DFT results

ordered chalcopyrite ZnSnP2; GGA-PBE; unit cell volume: 371.3 Å³; number of atoms in the cell: 16
GaAlSb2 (R3m); GGA-PBEsol; volume of the conventional unit cell (hexagonal axes): 346.4 Å³; number of formula units Z: 3
SrCa2Te3 (P-3m1); r2SCAN meta-GGA; unit cell volume (Z = 1): 204.9 Å³
Zn3HgSSeTe2 (Cm); GGA-PBEsol; unit cell volume: 410.1 Å³; number of formula units Z: 2
MnGa4 (Im-3m); GGA-PBE; cell volume V: 176.2 Å³; number of atoms in the cell: 10
BaZnVF7 (P21/c); r2SCAN+rVV10; conventional cell volume (Z = 4): 516.4 Å³
FeAlSi (I4mm); r2SCAN meta-GGA; conventional cell volume: 72.42 Å³; number of formula units Z: 2
CuZn3Te4 (P-43m); GGA-PBE; cell volume V: 227.4 Å³; number of formula units Z: 1
BaSbAs2 (C2/m); r2SCAN meta-GGA; unit cell volume (16 atoms): 485.3 Å³
KAuSe (Cmcm); BEEF-vdW; unit cell volume: 391.8 Å³; number of formula units Z: 4
Ga2Se5 (C2/c); HSE06+D3; cell volume (84 atoms): 1993 Å³
Ba2TiOS3 (Immm); r2SCAN+D3(BJ); unit cell volume: 311.8 Å³; number of atoms in the cell: 14
ScRhTe (F-43m); r2SCAN meta-GGA; conventional cell volume (Z = 4): 246.8 Å³; volume per atom: 20.57 Å³
ZrIrSi (Pnma); r2SCAN meta-GGA; unit cell volume: 192.7 Å³; number of atoms in the cell: 12
Au2HgGeTe4 (I-42m); vdW-DF; cell volume (Z = 2): 556.3 Å³; volume per atom: 34.77 Å³
Cu2SnSe2S (Cc); HSE06 hybrid DFT; unit-cell volume (24 atoms): 539.5 Å³
ZrHf2Nb (Pmm2); PET-OMAD-S (machine-learned potential); unit-cell volume: 83.41 Å³; number of atoms in the cell: 4
W3MoS6Se2 (Imm2); PBE+D3(BJ); unit cell volume (24 atoms): 432.8 Å³; volume per atom: 18.03 Å³
MgScGa6 (P4/mmm); N12; unit cell volume: 134.5 Å³; number of formula units Z: 1; volume per atom: 16.81 Å³
BaSnTi2O6 (Imm2); SevenNet-l3i5+D3(BJ) (machine-learned potential); unit cell volume (20 atoms): 260.2 Å³; volume per atom: 13.01 Å³
CsRbSnIBr5 (Imm2); PET-OMAD-S (machine-learned potential); unit cell volume (Z = 2): 645.0 Å³; volume per atom: 35.84 Å³
HfPtAgCu (I-4m2); GGA-PBEsol; unit cell volume: 125.6 Å³; number of atoms in the cell: 8; volume per atom: 15.69 Å³
Hf5Al11 (P4mm); r2SCAN meta-GGA; volume of the conventional unit cell: 277.0 Å³; number of formula units Z: 1
barium monoferrite (BaFe2S4); r2SCAN meta-GGA; cell volume V (Z = 2): 321.4 Å³